First-principles data

crystal & space group & method & result \\
\hline
VNb$_2$Si$_2$C$_5$ & P3m1 & DFT (PBEsol) & unit cell volume 119.2 Å³; number of atoms in the cell 10; volume per atom 11.92 Å³ \\
HfTaCN & P4/mmm & DFT (PBEsol) & unit cell volume 44.72 Å³; number of formula units Z 1; volume per atom 11.18 Å³ \\